DFT results

tetragonal NaB5C (space group P4mm, No. 99); derived from HSE06, and from the study of doping limits (r2SCAN, against HSE06's band edges); doping-limit window width: 2.32 eV
monoclinic CdIn4Sb4S (space group Cm, No. 8); derived from HSE06, and from the study of doping limits (r2SCAN+rVV10, against HSE06's band edges); doping-limit window width: 0.83 eV